| Crystal | Symmetry | Theory | Result |
|---|---|---|---|
| tetragonal Pt3RuCa2Ge4 | P-4m2, No. 115 | r2SCAN meta-GGA | electric field gradient V_zz at Ca 0.66 ×10²¹ V/m²; η of the EFG at Ca 0.38; magnitude of C_Q(Ca) 0.655 MHz; highest zero-field quadrupole resonance frequency of the Ca nuclei 0.138 MHz |
| orthorhombic YLa3P4 | Cmmm, No. 65 | r2SCAN+rVV10 | electric field gradient V_zz at Y -0.37 ×10²¹ V/m²; η of the EFG at Y 0.00 |
| orthorhombic AuY2As | Cmcm, No. 63 | r2SCAN meta-GGA | electric field gradient V_zz at As 0.85 ×10²¹ V/m²; η of the EFG at As 0.68; magnitude of C_Q(As) 6.39 MHz; highest zero-field quadrupole resonance frequency of the As nuclei 3.44 MHz |
| ZrMn3Rh4 | Im-3m | r2SCAN meta-GGA | electric field gradient V_zz at Zr 0.00 ×10²¹ V/m²; electric field gradient V_zz at Mn 0.59 ×10²¹ V/m²; η of the EFG at Mn 0.00; magnitude of C_Q(Mn) 4.69 MHz; highest zero-field quadrupole resonance frequency of the Mn nuclei 1.41 MHz; electric field gradient V_zz at Rh 8.41 ×10²¹ V/m² |
| rhombohedral Al8Pt6Mg | R-3, No. 148 | r2SCAN meta-GGA | electric field gradient V_zz at Mg 2.76 ×10²¹ V/m²; η of the EFG at Mg 0.00; magnitude of C_Q(Mg) 13.3 MHz; highest zero-field quadrupole resonance frequency of the Mg nuclei 3.99 MHz |
| triclinic MgCuP2O7 | P-1, No. 2 | r2SCAN+U | electric field gradient V_zz at Cu -17.4 ×10²¹ V/m²; η of the EFG at Cu 0.10; magnitude of C_Q(Cu) 92.3 MHz; highest zero-field quadrupole resonance frequency of the Cu nuclei 46.2 MHz; electric field gradient V_zz at Mg 1.98 ×10²¹ V/m²; η of the EFG at Mg 0.27 |
| monoclinic Ta3Sc2C4 | C2/m, No. 12 | r2SCAN meta-GGA | electric field gradient V_zz at Sc -2.15 ×10²¹ V/m²; η of the EFG at Sc 0.40; magnitude of C_Q(Sc) 11.4 MHz; highest zero-field quadrupole resonance frequency of the Sc nuclei 2.41 MHz |
| tetragonal ordered Zr1.5Ti0.5Pd | P4mm, No. 99 | r2SCAN meta-GGA | electric field gradient V_zz at Ti 2.05 ×10²¹ V/m²; η of the EFG at Ti 0.00; magnitude of C_Q(Ti) 12.3 MHz; highest zero-field quadrupole resonance frequency of the Ti nuclei 2.63 MHz |
| Ba2Gd(CO3)2F3 | Pbcn | r2SCAN meta-GGA | electric field gradient V_zz at Ba -7.62 ×10²¹ V/m²; η of the EFG at Ba 0.57; magnitude of C_Q(Ba) 43.5 MHz; highest zero-field quadrupole resonance frequency of the Ba nuclei 22.9 MHz; electric field gradient V_zz at Gd 3.15 ×10²¹ V/m²; η of the EFG at Gd 0.54 |
| monoclinic C15H20N2O | Cc, No. 9 | r2SCAN+rVV10 | electric field gradient V_zz at O 14.6 ×10²¹ V/m²; η of the EFG at O 0.57; magnitude of C_Q(O) 9.06 MHz; highest zero-field quadrupole resonance frequency of the O nuclei 2.58 MHz |
| orthorhombic Ni3Sb2 | Ibam, No. 72 | r2SCAN meta-GGA | electric field gradient V_zz at Sb 9.25 ×10²¹ V/m²; η of the EFG at Sb 0.16; magnitude of C_Q(Sb) 122 MHz; highest zero-field quadrupole resonance frequency of the Sb nuclei 36.3 MHz |
| orthorhombic SrH2F4 | Fddd, No. 70 | r2SCAN meta-GGA | electric field gradient V_zz at Sr 1.71 ×10²¹ V/m²; η of the EFG at Sr 0.08; magnitude of C_Q(Sr) 12.6 MHz; highest zero-field quadrupole resonance frequency of the Sr nuclei 2.10 MHz; electric field gradient V_zz at H 0.87 ×10²¹ V/m²; η of the EFG at H 0.00 |
| monoclinic NbYO4 | C2/m, No. 12 | r2SCAN meta-GGA | electric field gradient V_zz at Y 1.91 ×10²¹ V/m²; η of the EFG at Y 0.01; electric field gradient V_zz at Nb -3.99 ×10²¹ V/m²; η of the EFG at Nb 0.06; magnitude of C_Q(Nb) 30.9 MHz; highest zero-field quadrupole resonance frequency of the Nb nuclei 5.14 MHz |
| C4H8Cl3NO | Cc | r2SCAN+rVV10 | electric field gradient V_zz at O -13.4 ×10²¹ V/m²; η of the EFG at O 0.42; magnitude of C_Q(O) 8.31 MHz; highest zero-field quadrupole resonance frequency of the O nuclei 2.42 MHz; electric field gradient V_zz at N -7.85 ×10²¹ V/m²; η of the EFG at N 0.10 |
| tetragonal Ga3Ag5Sr2 | P-4m2, No. 115 | r2SCAN meta-GGA | electric field gradient V_zz at Sr -1.58 ×10²¹ V/m²; η of the EFG at Sr 0.72; magnitude of C_Q(Sr) 11.6 MHz; highest zero-field quadrupole resonance frequency of the Sr nuclei 1.86 MHz |
| monoclinic OsAgNa2Cl8 | P2/m, No. 10 | r2SCAN+rVV10 | electric field gradient V_zz at Na 0.76 ×10²¹ V/m²; η of the EFG at Na 0.13; magnitude of C_Q(Na) 1.92 MHz; highest zero-field quadrupole resonance frequency of the Na nuclei 0.963 MHz; η of the EFG at Ag 0.19 |